DFT results

SrYAlS<sub>4</sub> (space group P2<sub>1</sub>/m) by r²SCAN -> principal component of the electric field gradient at the aluminum site 0.91 ×10²¹ V/m², EFG asymmetry parameter η at the Al site 0.63, size of the Al NMR quadrupolar coupling C<sub>Q</sub> 3.23 MHz, Al NQR frequency ν<sub>NQR</sub> (highest line) 0.909 MHz
LaMn2GeP (space group I4mm) by r²SCAN -> principal component of the electric field gradient at the lanthanum site -0.30 ×10²¹ V/m², EFG asymmetry parameter η at the La site 0.00, size of the La NMR quadrupolar coupling C<sub>Q</sub> 1.49 MHz, La NQR frequency ν<sub>NQR</sub> (highest line) 0.319 MHz, principal component of the electric field gradient at the manganese site -0.91 ×10²¹ V/m², EFG asymmetry parameter η at the Mn site 0.00
KMg(NH)(NH<sub>2</sub>) (space group Pnma) by r²SCAN -> principal component of the electric field gradient at the potassium site -2.06 ×10²¹ V/m², EFG asymmetry parameter η at the K site 0.84, size of the K NMR quadrupolar coupling C<sub>Q</sub> 3.01 MHz, K NQR frequency ν<sub>NQR</sub> (highest line) 1.67 MHz, principal component of the electric field gradient at the magnesium site 1.27 ×10²¹ V/m², EFG asymmetry parameter η at the Mg site 0.46
AgInSiS<sub>4</sub> (space group I-4) by r²SCAN -> principal component of the electric field gradient at the silver site 2.78 ×10²¹ V/m², EFG asymmetry parameter η at the Ag site 0.00, principal component of the electric field gradient at the indium site 0.66 ×10²¹ V/m², EFG asymmetry parameter η at the In site 0.00, size of the In NMR quadrupolar coupling C<sub>Q</sub> 12.3 MHz, In NQR frequency ν<sub>NQR</sub> (highest line) 2.05 MHz